Computed values

Crystal; Symmetry; Theory; Result
Ga7P3AsSb3; Imm2; DFT (PBEsol); "unit cell volume 550.2 Å³; number of atoms in the cell 28; volume per atom 19.65 Å³"
Mg2PbGeSb4; I-4; HSE06 hybrid DFT; "unit cell volume (16 atoms) 539.5 Å³; volume per atom 33.72 Å³"
Ga5As4Sb; R3m; r2SCAN meta-GGA; "unit-cell volume (hexagonal axes) 718.2 Å³; number of formula units Z 3"
Cs4NaGaO4; I222; r2SCAN meta-GGA; "unit-cell volume (20 atoms) 455.8 Å³; volume per atom 22.79 Å³"